First-principles data

PBEsol+D3(BJ) run on GaCaPO (P3m1, #156) finished: ΔHf = -1.67 eV per atom
r2SCAN + spin-orbit coupling run on hP12-tungsten diboride, hole carriers (remark: The undoped crystal's own electrons and holes change the coefficient by 10 μV/K or more up to 10²¹ per cm³ at 300 K, up to 10²¹ at 600 K and up to 10²¹ at 900 K, and the second set's often at heavier doping and lower temperature too. Those values, of which some even have their sign reversed, hang on the overlap, and on giving electrons and holes the same relaxation time. r2SCAN can close a real gap) finished: S (300 K, doping 1e+21 cm⁻³) = -2 μV/K
r2SCAN meta-GGA run on PdMg₂O₄ (Imma, #74), at 600 K finished: phonon frequency below which 50% of the heat is carried = 89 cm-1, phonon frequency below which 90% of the heat is carried = 218 cm-1
r2SCAN+U run on TiSrCsF₆ (Imma, #74) finished: ΔHf = -3.75 eV per atom
r2SCAN+U run on RuCr₂Sr₆O₁₂ (P-1, #2) finished: spin splitting between the valence band edges = 0.48 eV, energy of the other spin channel's band edge above the conduction band minimum = 2.06 eV
HSE06+D3(BJ) run on C₁₃H₁₇F₂N₅O₂Pt (P-1, #2) finished: volume per atom = 9.6 Å³/atom
r2SCAN meta-GGA run on Sr-åkermanite (Sr2MgSi2O7) (P-421m) finished: rms vibrational amplitude of oxygen in the c direction at 298 K = 0.086 Å, 298 K rms displacement ⟨u_⊥c²⟩^(1/2) of oxygen atoms = 0.097 Å
r2SCAN + spin-orbit coupling run on double perovskite LuBa₂SbO₆, hole carriers finished: S (300 K, doping 1e+18 cm⁻³) = 797 μV/K, S (300 K, doping 1e+19 cm⁻³) = 599 μV/K, S (300 K, doping 1e+20 cm⁻³) = 400 μV/K, S (300 K, doping 1e+21 cm⁻³) = 204 μV/K
r2SCAN meta-GGA run on Mg5S4Se (C2/m) finished: wavenumber of the lowest-lying optical phonon at the Brillouin zone centre (negative if imaginary) = 114.5 cm-1
r2SCAN + spin-orbit coupling run on Pt₂CsSe₃ (R-3m, #166), CB electrons (remark: The undoped crystal's own electrons and holes change the coefficient by 10 μV/K or more up to 10¹⁸ per cm³ at 900 K, and the second set's often at heavier doping and lower temperature too. Those values hang on the gap, and on giving electrons and holes the same relaxation time. r2SCAN usually makes a gap too narrow. HSE06 gives these bands a gap of 1.59 eV) finished: S (300 K, doping 1e+18 cm⁻³) = -498 μV/K, S (300 K, doping 1e+19 cm⁻³) = -302 μV/K, S (300 K, doping 1e+20 cm⁻³) = -128 μV/K, S (300 K, doping 1e+21 cm⁻³) = -33 μV/K
DFT-LDA run on RuMoNb (P4/nmm, #129) finished: volume per atom = 15.4 Å³/atom
r2SCAN meta-GGA run on CaFeCoC2 (I-4m2) finished: volume per atom = 11.5 Å³/atom
HSEsol run on MoZr₃Hf₂N₆ (P-62m, #189) finished: density of states within about 0.4 eV of the Fermi energy = 0.281 states/eV per atom
r2SCAN+rVV10 run on amorphous Ge28Se72 (remark: a learned potential made the glass) finished: density ρ = 4.188 g/cm³, Young's modulus E = 14.617 GPa, average CN = 2.563, average distance between bonded atoms = 2.378 Å, formation energy per atom (E_form) = -0.169 eV per atom
r2SCAN + spin-orbit coupling run on SnHgCu₂TeS₃ (Cm, #8), CB electrons (remark: The undoped crystal's own electrons and holes change the coefficient by 10 μV/K or more up to 10¹⁸ per cm³ at 300 K, up to 10¹⁹ at 600 K and up to 10²⁰ at 900 K, and the second set's often at heavier doping and lower temperature too. Those values hang on the gap, and on giving electrons and holes the same relaxation time. r2SCAN usually makes a gap too narrow. HSE06 gives these bands a gap of 0.51 eV) finished: largest ratio of power factor to scattering time at room temperature = 2.2 ×10¹⁰ W/(m K² s), largest ratio of power factor to scattering time at 600 K = 8.2 ×10¹⁰ W/(m K² s), largest ratio of power factor to scattering time at 900 K = 18 ×10¹⁰ W/(m K² s)
r2SCAN meta-GGA run on NiCuBa₂Ge₆ (Amm2, #38) finished: ΔHf = -0.41 eV per atom
TPSS run on Ir₅Fe (Cmmm, #65), +2.4% uniaxial strain along [100] finished: density of states within about 0.4 eV of the Fermi energy = 1.043 states/eV per atom, largest on-site spin moment = 2.686 Bohr magnetons
MACE-MPA-0 (machine-learned potential) run on AlCuRhHf (F-43m, #216) finished: incompressibility = 154 GPa
GGA-PBEsol run on Al₃GaAs₂PSb (Pm, #6), -0.5% biaxial strain in the (001) plane finished: computed band gap Eg = 0.16 eV
r2SCAN+rVV10 run on AlB2-type YSi₂(10-10)/Lu₂Si₂O₇(110) finished: minimum atom–atom distance between film and substrate = 2.28 Å, interface dipole potential step ΔV = 0.53 eV
HSE06 + spin-orbit coupling run on NbSr₃NaO₆ (R-3c, #167), CB electrons finished: S (300 K, doping 1e+18 cm⁻³) = -651 μV/K, S (300 K, doping 1e+19 cm⁻³) = -454 μV/K, S (300 K, doping 1e+20 cm⁻³) = -267 μV/K, S (300 K, doping 1e+21 cm⁻³) = -108 μV/K
r2SCAN meta-GGA run on Pd₂La₂AsP (P-6m2, #187) finished: 4s orbital population per As atom (occupied states) = 1.5, centroid of the occupied As 4s PDOS (EF = 0) = -11.56 eV, 4p orbital population per As atom (occupied states) = 3.8, centroid of the occupied As 4p PDOS (EF = 0) = -3.40 eV, 3p orbital population per P atom (occupied states) = 3.8, centroid of the occupied P 3p PDOS (EF = 0) = -3.46 eV
r2SCAN meta-GGA run on ZrMg₄N₄ (P-1, #2) finished: first-neighbor distance r(Mg–N) = 2.03 Å, first-neighbor distance r(Zr–N) = 2.05 Å
r2SCAN+U run on CrK₂RbF₈ (P2/m, #10) finished: magnitude of the K quadrupole coupling constant = 1.95 MHz, highest NQR transition frequency for K = 1.12 MHz, zz component of the Cr electric-field-gradient tensor in its principal axis system = -11.6 ×10²¹ V/m², η of the EFG at Cr = 0.09, magnitude of the Cr quadrupole coupling constant = 42.0 MHz, highest NQR transition frequency for Cr = 21.0 MHz